* Al<sub>2</sub>Pt<sub>5</sub>La (I4/mmm): PET-OMat-S (machine-learned potential) lowest optical phonon at the zone centre (negative if imaginary) 60.82 cm⁻¹
* orthorhombic ErPd2Ge (Pnma): r2SCAN meta-GGA mean Bader basin volume (Er) 15.5 Å³, mean Bader basin volume (Pd) 19.9 Å³, mean Bader basin volume (Ge) 16.1 Å³